Computed values

According to PET-OMat-S+D3(BJ) (machine-learned potential), rhombohedral In2ScYN4 in R-3m has a lowest zone-center optical phonon frequency (negative if imaginary) of 87.74 cm^-1, an orientation-averaged phonon thermal conductivity at 300 K of 8.964 W m-1 K-1, a phonon thermal conductivity perpendicular to the c-axis at 300 K of 10.14 W m-1 K-1, a c-axis component of the lattice thermal conductivity tensor at 300 K of 6.613 W m-1 K-1 and an isotopically pure lattice thermal conductivity κ_pure at 300 K, averaged over x, y and z of 8.972 W m-1 K-1.
According to r²SCAN, rhombohedral In2GeS in R-3m (cell parameters taken from In2SiS) has a lowest zone-center optical phonon frequency (negative if imaginary) of 89.46 cm^-1.
According to PBEsol, Cs2AgInCl6 double perovskite in Fm-3m has a lowest zone-center optical phonon frequency (negative if imaginary) of 35.83 cm^-1.
According to PBEsol, trigonal AlGa2In3P6 in P3m1 has a lowest zone-center optical phonon frequency (negative if imaginary) of 38.05 cm^-1.
According to PBEsol, Cd2ZnSeTe2 in I-4m2 (+2.4% shear strain between [001] and [100]) has a lowest zone-center optical phonon frequency (negative if imaginary) of 37.54 cm^-1.
At the r²SCAN level, monoclinic YP5 in P2_1/m (uniaxially strained by -1.6% along [010]) shows a lowest zone-center optical phonon frequency (negative if imaginary) of 105.8 cm^-1.
According to LDA, CsRbPdGe2 in P-6m2 has a lowest zone-center optical phonon frequency (negative if imaginary) of 15.20 cm^-1.
According to HSE06, chalcopyrite InAgSe2 (uniaxially strained by -4.5% along [110]) has a lowest zone-center optical phonon frequency (negative if imaginary) of 28.94 cm^-1.
According to rVV10, TaCu3 in Pm-3m (on the lattice of VCu3) has a lowest zone-center optical phonon frequency (negative if imaginary) of 123.3 cm^-1.
At the SevenNet-l3i5 (machine-learned potential) level, tetragonal PtHfO4 in I4_1md shows a lowest zone-center optical phonon frequency (negative if imaginary) of 78.68 cm^-1.
According to r²SCAN, orthorhombic CoSi in Pnma (biaxially strained by -1.2% in the (001) plane) has a lowest zone-center optical phonon frequency (negative if imaginary) of 151.0 cm^-1.
At the PET-OMAD-S (machine-learned potential) level, trigonal SnCdPbS3 in P3m1 shows a lowest zone-center optical phonon frequency (negative if imaginary) of 52.66 cm^-1.
According to PET-OMAD-S (machine-learned potential), rhombohedral ordered Mg0.8Hg0.2S0.2Te0.8 in R3m has a lowest zone-center optical phonon frequency (negative if imaginary) of 16.50 cm^-1.
According to HSE06, trigonal PbSiCSn in P3m1 has a lowest zone-center optical phonon frequency (negative if imaginary) of 26.15 cm^-1.
According to r²SCAN, hexagonal ordered Ba0.5Ca0.5As in P-6m2 (uniaxially strained by +2% along [1-100]) has a lowest zone-center optical phonon frequency (negative if imaginary) of 94.30 cm^-1.
According to PBEsol, cubic Cu4PtLa in F-43m has a lowest zone-center optical phonon frequency (negative if imaginary) of 74.10 cm^-1, an electron-phonon interaction constant lambda of 0.410 and a mean free path of electrons at 300 K of 5.174 nm.